DFT results

hexagonal La2O3 (space group P-3m1), La vacancy by r²SCAN with HSE06 band edges (remark: further charges may be stable) -> N_unpaired (q = +3) 0.00, N_unpaired (q = +2) 1, N_unpaired (q = +1) 0.00, N_unpaired (q = -1) 0.00, N_unpaired (q = -3) 0.00
TlKO2 (space group R-3m), native oxygen interstitial (O_i) by r²SCAN with HSE06 band edges -> N_unpaired (q = +1) 1, N_unpaired (q = 0) 0.00
Cd4SeS3 (space group Pmn21), iron substitutional on cadmium (Fe_Cd), site multiplicity 4, Wyckoff letter b, coordinates 0.24, 0.66, 0.98 by r²SCAN+rVV10 with HSE06 band edges -> N_unpaired (q = +1) 5, N_unpaired (q = 0) 4
baddeleyite-type TiO2 (space group P21/c), hydrogen interstitial (H_i) by r²SCAN with HSE06 band edges (remark: further charges may be stable) -> N_unpaired (q = +1) 0.00, N_unpaired (q = 0) 1
AlAuSe2 (space group Ibam), barium substitutional on gold (Ba_Au) by r²SCAN+rVV10 with HSE06 band edges -> N_unpaired (q = +1) 0.00, N_unpaired (q = 0) 1, N_unpaired (q = -1) 0.00
defect chalcopyrite Al2HgSe4, aluminum-on-mercury antisite defect (Al_Hg) by r²SCAN with HSE06 band edges (remark: further charges may be stable) -> N_unpaired (q = +1) 0.00, N_unpaired (q = 0) 1
wadsleyite (Mg2SiO4) (space group Imma), Mg vacancy, site 4a at 0 0 0 by r²SCAN with HSE06 band edges (remark: further charges may be stable) -> N_unpaired (q = -1) 1, N_unpaired (q = -2) 0.00
ZrO2 (space group Pca21), Ni on Zr's site by r²SCAN with HSE06 band edges (remark: further charges may be stable) -> N_unpaired (q = +2) 0.00, N_unpaired (q = +1) 1, N_unpaired (q = 0) 0.00, N_unpaired (q = -1) 1, N_unpaired (q = -2) 2, N_unpaired (q = -4) 0.00
WO8P2 (space group C2/m), nitrogen substitutional on oxygen (N_O), Wyckoff 4i, at 0.37 0 0.19 in direct coordinates by r²SCAN+rVV10 with HSE06 band edges -> N_unpaired (q = +1) 2, N_unpaired (q = 0) 1, N_unpaired (q = -1) 0.00
ScLiO2 (space group I41/amd), nitrogen substitutional on oxygen (N_O) by r²SCAN with HSE06 band edges -> N_unpaired (q = +2) 1, N_unpaired (q = +1) 2, N_unpaired (q = 0) 1, N_unpaired (q = -1) 0.00
AlGa3P4 (space group I-42m), gallium vacancy (V_Ga), crystallographic site 4d, (x, y, z) = (0, 0.5, 0.25) by r²SCAN with HSE06 band edges -> N_unpaired (q = +3) 0.00, N_unpaired (q = +1) 0.00, N_unpaired (q = -2) 1, N_unpaired (q = -3) 0.00
TiSnO3 (space group P21/m), Nb on Ti's site by r²SCAN+rVV10 with HSE06 band edges -> N_unpaired (q = +1) 0.00, N_unpaired (q = 0) 1, N_unpaired (q = -1) 0.00
Rb4Th2(P2Se6)3 (space group P-1), Rb vacancy, site 2i at 0.3 0.83 0.65 by r²SCAN+rVV10 with HSE06 band edges (remark: further charges may be stable) -> N_unpaired (q = 0) 1, N_unpaired (q = -1) 0.00
AlGaZnO4 (space group Imma), indium substitutional on zinc (In_Zn) by r²SCAN with HSE06 band edges (remark: further charges may be stable) -> N_unpaired (q = +1) 0.00, N_unpaired (q = 0) 1
ZrK2Ge2O7 (space group C2/c), germanium-on-zirconium antisite defect (Ge_Zr) by r²SCAN with HSE06 band edges (remark: further charges may be stable) -> N_unpaired (q = +1) 1, N_unpaired (q = 0) 0.00
Hg3Rb2S4 (space group Ibam), rubidium vacancy (V_Rb) by r²SCAN+rVV10 with HSE06 band edges (remark: further charges may be stable) -> N_unpaired (q = 0) 1, N_unpaired (q = -1) 0.00